[DFT-r2SCAN] cubic Ba2O6PbTi [No. 225]: electrons' distance to the next band at their edge = 1.68 eV, holes' least distance to the next band, among the states near their edge = 0.00 eV, hole mass in the lightest direction = 2.02 mₑ, hole mass in the heaviest direction = 2.02 mₑ, distance from the holes' edge to the other spin's = 0.00 eV, holes' distance to the next band at their edge = 0.00 eV